C9H10O4 (#1); DFT-HSE06; computed direct gap E_g^dir: 4.40 eV; bandgap calculated with spin–orbit coupling (SOC): 4.02 eV
KBa4B3N6 (#229); r²SCAN shifted to the HSE06 gap; direct-transition absorption onset at α = 10 × 10⁴ cm⁻¹: 4.03 eV; direct-transition absorption coefficient α(589 nm): 0.00 per μm; ideal solar cell efficiency for a 0.5 μm thick absorber with direct absorption only: 0.5 %
CdSnSbP (Cc); GW (G0W0 from HSE06); computed direct gap E_g^dir: 0.66 eV; spectral weight of the quasiparticle peak at the VBM: 0.76; renormalisation factor Z at the conduction-band minimum: 0.77; bandgap calculated with spin–orbit coupling (SOC): 0.61 eV; computed minimum direct band gap with spin-orbit coupling: 0.61 eV
Sn2S3 (tin sesquisulfide) (#11); r²SCAN + SOC (remark: The undoped crystal's own electrons and holes change the coefficient by 10 μV/K or more up to 10¹⁸ per cm³ at 600 K and up to 10¹⁹ at 900 K, and the second set's often at heavier doping and lower temperature too. Those values, of which some even have their sign reversed, hang on the gap, and on giving electrons and holes the same relaxation time. r2SCAN usually makes a gap too narrow. HSE06 gives these bands a gap of 0.95 eV); equilibrium electron-hole pair density of the undoped crystal at room temperature: 3.5e+14 per cm³; equilibrium electron-hole pair density of the undoped crystal at 600 K: 2.9e+17 per cm³; equilibrium electron-hole pair density of the undoped crystal at 900 K: 4.2e+18 per cm³
LiScSn2O6 (#146); DFT-PBEsol; elastic stiffness c33: 223.1 GPa; elastic stiffness c44: 76.40 GPa; Poisson's ratio from the Hill-averaged bulk and shear moduli: 0.278; isotropic aggregate V_P: 6.573 km s⁻¹; transverse elastic wave velocity in the polycrystal: 3.646 km s⁻¹; Debye temperature Θ_D from the average sound velocity: 536.1 K
Tl5CeSe4 (C2/m); r²SCAN+rVV10; total magnetic moment per atom: 0.0 Bohr magnetons per atom
Li2CoSnS4 (Pc); DFT-r2SCAN; total magnetic moment per atom: 0.0 Bohr magnetons per atom
Sb4Te3Se3 (Cm); r²SCAN+rVV10; shear elastic modulus: 20 GPa; modulus of elasticity: 50 GPa
alpha-titanium aluminum carbide 312; r²SCAN + SOC (remark: The undoped crystal's own electrons and holes change the coefficient by 10 μV/K or more up to 10²¹ per cm³ at 300 K, up to 10²¹ at 600 K and up to 10²¹ at 900 K, and the second set's often at heavier doping and lower temperature too. Those values hang on the overlap, and on giving electrons and holes the same relaxation time. r2SCAN can close a real gap. HSE06 gives these bands no gap); Seebeck coefficient α at room temperature without doping: 12 μV/K; Seebeck coefficient α at 600 K without doping: 18 μV/K; Seebeck coefficient α at 900 K without doping: 22 μV/K
Ir2S3 (iridium sesquisulfide) (#167), at 600 K; DFT-r2SCAN; upper cut-off frequency enclosing 50% of the integrated spectral thermal conductivity κ(ω): 83 cm⁻¹; upper cut-off frequency enclosing 90% of the integrated spectral thermal conductivity κ(ω): 142 cm⁻¹
UCoAl4 (#189), neutral missing Al atom, site 3f at 0.74 0 0, Al-rich; DFT-r2SCAN; net moment change: 0.2 μ_B
C34H44 (#2); r²SCAN+rVV10; elastic constant C24: 1.5 GPa; elastic constant C25: 0.1 GPa; elastic constant C26: 2.5 GPa; elastic constant C34: 0.3 GPa; elastic constant C35: 2.5 GPa; elastic constant C36: 2.0 GPa
Fe4Co8Al3Si (#166); DFT-r2SCAN; D(E_F): 0.17 per eV per atom
delafossite copper indium oxide(01-15) surface (#166), outermost layer half a plane of InO2, subsurface Cu, from the bulk band edges; DFT-r2SCAN; surface ionization potential (IP): 5.5 eV
In2Ti2O7 (#12), O self-interstitial, in the growth that favours it most; r²SCAN with HSE06 band edges (remark: further charges may be stable); defect formation enthalpy with the Fermi energy at midgap: 2.21 eV
HfRh (#62); DFT-r2SCAN; unscreened free-carrier plasma energy ħω_p: 3.24 eV; minimum Drude plasma frequency over polarization directions: 2.63 eV; energy of the lowest plasmon mode: 13.99 eV; solar energy absorption of an opaque layer: 46 %; daylight transmission at 10 nm thickness: 25 %; hyperbolic bandwidth: 0.00 eV